Formula, Symmetry, Functional, Result
Y13Co2, "P-1, #2", r2SCAN, Y 4d contribution to N(EF) in states per eV per Y atom 0.94; Co 3d contribution to N(EF) in states per eV per Co atom 0.42
ScPdAs, "P21/m, #11", r2SCAN, Sc 3d contribution to N(EF) in states per eV per Sc atom 0.20; Pd 4d contribution to N(EF) in states per eV per Pd atom 0.076; As 4s contribution to N(EF) in states per eV per As atom 0.003; As 4p contribution to N(EF) in states per eV per As atom 0.060
Sc5Co2Ni, I4/mcm, r2SCAN, Sc 3d contribution to N(EF) in states per eV per Sc atom 0.61; Co 3d contribution to N(EF) in states per eV per Co atom 0.50; Ni 3d contribution to N(EF) in states per eV per Ni atom 0.19
Y4GeSb2As, P2/m, r²SCAN+rVV10, As 4p contribution to N(EF) in states per eV per As atom 0.13
Ti6PtAu, Pm-3, r2SCAN, Ti 3d contribution to N(EF) in states per eV per Ti atom 0.83; Pt 5d contribution to N(EF) in states per eV per Pt atom 0.15; Au 5d contribution to N(EF) in states per eV per Au atom 0.093
Rb2ThPuS4, "P2/m, #10", r²SCAN+rVV10, Th 6d contribution to N(EF) in states per eV per Th atom 0.32; Th 5f contribution to N(EF) in states per eV per Th atom 0.084; Pu 6d contribution to N(EF) in states per eV per Pu atom 0.30; Pu 5f contribution to N(EF) in states per eV per Pu atom 1.46; S 3p contribution to N(EF) in states per eV per S atom 0.025
NaPtTeO6, "P-31c, #163", r2SCAN, Pt 5d contribution to N(EF) in states per eV per Pt atom 1.34; Te 5s contribution to N(EF) in states per eV per Te atom 0.011; Te 5p contribution to N(EF) in states per eV per Te atom 0.035; O 2p contribution to N(EF) in states per eV per O atom 0.45
Zr2PdGa, "P4/mmm, #123", r2SCAN, Zr 4d contribution to N(EF) in states per eV per Zr atom 1.30; Pd 4d contribution to N(EF) in states per eV per Pd atom 0.32; Ga 4s contribution to N(EF) in states per eV per Ga atom 0.020; Ga 4p contribution to N(EF) in states per eV per Ga atom 0.35
BaPtCuAl, "R3m, #160", r2SCAN, Ba 5d contribution to N(EF) in states per eV per Ba atom 0.58; Pt 5d contribution to N(EF) in states per eV per Pt atom 0.25; Cu 3d contribution to N(EF) in states per eV per Cu atom 0.11; Al 3p contribution to N(EF) in states per eV per Al atom 0.90
TaNb2Mn9, "R-3m, #166", r2SCAN, Ta 5d contribution to N(EF) in states per eV per Ta atom 1.05; Nb 4d contribution to N(EF) in states per eV per Nb atom 0.63; Mn 3d contribution to N(EF) in states per eV per Mn atom 0.64
HfCo2Ga5, "I4/mmm, #139", r2SCAN, Hf 5d contribution to N(EF) in states per eV per Hf atom 0.54; Co 3d contribution to N(EF) in states per eV per Co atom 0.70; Ga 4s contribution to N(EF) in states per eV per Ga atom 0.022; Ga 4p contribution to N(EF) in states per eV per Ga atom 0.13
ZrNiAuAl, "P63mc, #186", r2SCAN, Zr 4d contribution to N(EF) in states per eV per Zr atom 0.79; Ni 3d contribution to N(EF) in states per eV per Ni atom 0.53; Au 5d contribution to N(EF) in states per eV per Au atom 0.12; Al 3p contribution to N(EF) in states per eV per Al atom 0.33
Co3Ni, Pmm2, r2SCAN, Co 3d contribution to N(EF) in states per eV per Co atom 0.74; Ni 3d contribution to N(EF) in states per eV per Ni atom 0.59
MgPd14Bi, "P4/mmm, #123", r2SCAN, Pd 4d contribution to N(EF) in states per eV per Pd atom 1.13; Bi 6s contribution to N(EF) in states per eV per Bi atom 0.11; Bi 6p contribution to N(EF) in states per eV per Bi atom 0.33
YTi2Pt2, "I4/mmm, #139", r2SCAN, Y 4d contribution to N(EF) in states per eV per Y atom 1.10; Ti 3d contribution to N(EF) in states per eV per Ti atom 0.75; Pt 5d contribution to N(EF) in states per eV per Pt atom 0.13
LaSnSe, "P4/nmm, #129", r²SCAN+rVV10, La 5d contribution to N(EF) in states per eV per La atom 0.63; La 4f contribution to N(EF) in states per eV per La atom 0.079; Sn 5s contribution to N(EF) in states per eV per Sn atom 0.047; Sn 5p contribution to N(EF) in states per eV per Sn atom 0.69; Se 4p contribution to N(EF) in states per eV per Se atom 0.066